First-principles data

| compound | symmetry | method | result |
|---|---|---|---|
| AuSn2Se4 | Cc | r2SCAN+rVV10 | band centre from the Fermi level (filled shells, Se 4p) -3.43 eV |
| Bi₄SiY₅ | I4/m | r2SCAN+rVV10 | band centre from the Fermi level (filled shells, Bi 6p) -1.79 eV |
| BiNb₄Se₈ | Imm2 | r2SCAN | band centre from the Fermi level (filled shells, Se 4p) -3.46 eV |
| La4GeSb2Te | P2/m | r2SCAN+rVV10 | band centre from the Fermi level (filled shells, Te 5s) -11.57 eV; electrons per atom (filled shells, Te 5p) 4.4; band centre from the Fermi level (filled shells, Te 5p) -3.34 eV |
| CrFeLaP₂ | I4̄m2 | r2SCAN | band centre from the Fermi level (filled shells, Fe 3d) -2.54 eV; electrons per atom (filled shells, P 3p) 3.7; band centre from the Fermi level (filled shells, P 3p) -4.25 eV |
| La₃SSe₂ | P3̄m1 | r2SCAN+rVV10 | band centre from the Fermi level (filled shells, S 3p) -4.71 eV |
| AsLa₄Se₂Te | P2/m | r2SCAN+rVV10 | band centre from the Fermi level (filled shells, Se 4p) -4.36 eV |
| BaNiNpSe₃ | Cmcm | r2SCAN+rVV10 | band centre from the Fermi level (filled shells, Np 5f) -0.95 eV; electrons per atom (filled shells, Se 4p) 4.8; band centre from the Fermi level (filled shells, Se 4p) -3.62 eV |